Formula  Space group  System  Functional  Remark  Result
Bi4V2O11  Cm  O vacancy, site 2a at 0.92 0 0.75, in the growth that favours it most  r2SCAN with HSE06 band edges  further charges may be stable; The perfect crystal gains by a distortion that a defect or a carrier set off in another calculation, so it is probably unstable at 0 K, and these numbers are for the undistorted form  energy of formation for net charge +2 with the electron chemical potential at the VBM -4.45 eV; energy of formation for net charge +1 with the electron chemical potential at the VBM -2.31 eV
triclinic CuTiPSe5  P-1, triclinic  missing Se atom, site 2i at 0.09 0.08 0.29, in the growth that favours it most  r2SCAN+rVV10 with HSE06 band edges  further charges may be stable  energy of formation for net charge 0 with the electron chemical potential at the VBM 0.72 eV
scheelite-type SrMoO4  -  C at the O position, in the growth that favours it most  r2SCAN with HSE06 band edges  further charges may be stable  energy of formation for net charge +3 with the electron chemical potential at the VBM -3.81 eV; energy of formation for net charge +2 with the electron chemical potential at the VBM -1.57 eV; energy of formation for net charge +1 with the electron chemical potential at the VBM 1.36 eV; energy of formation for net charge 0 with the electron chemical potential at the VBM 4.56 eV; energy of formation for net charge -1 with the electron chemical potential at the VBM 8.28 eV
monoclinic Cs2RbGe2Br7  C2/m, monoclinic  missing Cs atom, in equilibrium with the phases into which the crystal would decompose  r2SCAN+rVV10 with HSE06 band edges  -  energy of formation for net charge 0 with the electron chemical potential at the VBM 0.80 eV; energy of formation for net charge -1 with the electron chemical potential at the VBM 0.80 eV